According to r2SCAN+U+rVV10, MnBaBr6 [C2/c, monoclinic] has a magnitude of the Mn quadrupole coupling constant of 9.31 MHz and a highest NQR transition frequency for Mn of 2.69 MHz. According to r2SCAN+rVV10, Ba2GeAsP [P21/m, monoclinic] has a magnitude of the As quadrupole coupling constant of 157 MHz, a highest NQR transition frequency for As of 81.5 MHz, a P-site Vzz of 10.2 ×10²¹ V/m² and a P quadrupolar asymmetry parameter ηQ of 0.13. At the r2SCAN level, CuPt6Mn [Fm-3m, cubic] shows a magnitude of the Cu quadrupole coupling constant of 0.848 MHz and a highest NQR transition frequency for Cu of 0.424 MHz. According to r2SCAN, Rh5VZr2 [Pbam, orthorhombic] has a magnitude of the V quadrupole coupling constant of 3.32 MHz and a highest NQR transition frequency for V of 0.645 MHz. At the r2SCAN level, InAuTi2 [P4/mmm, tetragonal] shows a magnitude of the In quadrupole coupling constant of 264 MHz and a highest NQR transition frequency for In of 44.0 MHz. According to r2SCAN, TaCrCuS4 [Imma, orthorhombic] has a magnitude of the Cr quadrupole coupling constant of 5.87 MHz, a highest NQR transition frequency for Cr of 3.21 MHz, a Ta-site Vzz of -8.93 ×10²¹ V/m², a Ta quadrupolar asymmetry parameter ηQ of 0.62, a magnitude of the Ta quadrupole coupling constant of 684 MHz and a highest NQR transition frequency for Ta of 141 MHz. At the r2SCAN level, NbZr2Mg3N6 [C2/m, monoclinic] shows a magnitude of the Nb quadrupole coupling constant of 23.8 MHz and a highest NQR transition frequency for Nb of 3.94 MHz. According to r2SCAN+rVV10, C16H14BrNO2S2 [P-1, triclinic] has a magnitude of the Br quadrupole coupling constant of 558 MHz and a highest NQR transition frequency for Br of 279 MHz.